tetragonal HfO$_2$(100)/cubic InP(110)
functional: r2SCAN+rVV10 with HSE06 band edges
valence band offset (film relative to the substrate): -2.95 eV
conduction band offset (film relative to the substrate): 1.97 eV

calcium hafnium oxide (Cmcm, #63)
functional: r2SCAN shifted to the HSE06 gap
photon energy at which the direct absorption coefficient reaches 1 μm⁻¹: 6.04 eV
theoretical E$_{onset}$ − E$_g$: 0.38 eV
photon energy at which the direct absorption coefficient reaches 10 μm⁻¹: 6.46 eV
linear absorption coefficient (direct transitions, 589 nm): 0.00 per μm
ideal PCE at 0.5 μm absorber thickness (direct transitions only): 0.0 %

AgCoCuNi (Pmm2, #25), under uniaxial strain of -0.5% in the [001] direction
functional: r²SCAN
atomic volume: 12.7 Å^3/atom

MgCd3Zn2S6 (P3m1), -3% biaxial strain in the (11-20) plane, other dimensions held
functional: GGA-PBEsol
harmonic average of the effective mass of holes over crystal directions: 0.513 m_0
average in-plane stress (tensile positive): -4.997 GPa

NaS2 (I-42d)
functional: r²SCAN
ν of the strongest IR band: 455 1/cm
band strength A of the most intense IR absorption: 46.8 km/mol
total infrared absorption intensity: 344 km/mol
ω$_{LO}$,max: 470 1/cm

D022 titanium trialuminide
functional: PET-OMAD-S (machine-learned potential)
G$_{VRH}$: 82.61 GPa
E$_{VRH}$: 194.5 GPa
C11: 186.5 GPa
C12: 79.38 GPa
C13: 42.48 GPa
C33: 202.2 GPa
measured: shear modulus = 93 GPa (tI8, polycrystal, average of single-crystal constants), Young's modulus = 215 GPa, C11 = 217.7 GPa (tetragonal, single crystal), C12 = 57.7 GPa (tetragonal, single crystal), C13 = 45.5 GPa (tetragonal, single crystal), C33 = 217.5 GPa (tetragonal, single crystal)

InNa$_3$S$_3$ (C2/c, #15)
functional: r2SCAN+rVV10
5s-projected electron count per In site in the occupied bands: 0.9
centre of gravity of the occupied In 5s states with respect to the top of the valence band: -5.57 eV
5p-projected electron count per In site in the occupied bands: 1.6
3p-projected electron count per S site in the occupied bands: 5.0
centre of gravity of the occupied S 3p states with respect to the top of the valence band: -1.09 eV

HfSb$_5$Sc$_4$ (Immm, #71)
functional: r2SCAN+rVV10
Im ε$_{inter}$ at ħω = 3 eV: 15
Im ε$_{inter}$ at ħω = 5 eV: 7.6

As$_3$La$_8$SeTe$_4$ (R-3m, #166)
functional: r2SCAN+rVV10
As-site V$_{zz}$: -0.78 ×10²¹ V/m²
EFG asymmetry parameter η at the As site: 0.92
absolute value of the nuclear quadrupole coupling constant of arsenic: 5.87 MHz
highest ν$_{NQR}$(As): 3.33 MHz
Se-site V$_{zz}$: 0.58 ×10²¹ V/m²
EFG asymmetry parameter η at the Se site: 0.00

OPb$_2$Se (P4/nmm, #129)
functional: r²SCAN
net spin moment: 0.00 μB per atom

Ba$_6$Na$_2$Nb$_2$O$_{17}$P$_2$ (P-3m1, #164)
functional: HSE
formation energy per atom: -2.88 eV/atom

C$_{13}$H$_7$ClF$_3$NO$_2$S (P-1, #2)
functional: r2SCAN+rVV10 shifted to the HSE06 gap
refractive index extrapolated to infinite wavelength: 1.85
optical dielectric constant: 3.44
real refractive index (589 nm): 1.94
Δn(λ → ∞): 0.377
refractive-index anisotropy at 589 nm: 0.483
constringence: 10

AsIrTe (Pmn2$_1$, #31)
functional: r²SCAN
remark: without LO-TO splitting
highest phonon wavenumber at q = 0 (without LO–TO splitting): 268 1/cm

zirconium tritelluride(001) (P2$_1$/m, #11), terminated by 2 Te, with Zr beneath
functional: r2SCAN+rVV10
work of cleavage: 24.4 meV/Å²
tensile surface stress τ averaged over in-plane directions: -0.5 N/m

Ti2TaSe6 (C2/m)
functional: r2SCAN+rVV10
remark: metallic, and in good metals electrons carry most of the heat
B/G: 1.88
compressional wave velocity: 3.25 km s⁻¹
v$_t$: 1.81 km s⁻¹
average sound velocity: 2.02 km s⁻¹
Debye characteristic temperature: 213 K
minimum phonon thermal conductivity: 0.48 W m-1 K-1

CoN (F-43m), (331) surface, ending in N over Co
functional: r²SCAN
WF: 5.27 eV